tetragonal Hg2Cd3SeS4 (space group No. 119), Cu(Cd) by the study of a defect (r²SCAN+rVV10, along one configuration coordinate) => FWHM of the defect emission band at 300 K 0.23 eV, defect Huang-Rhys factor S 8.5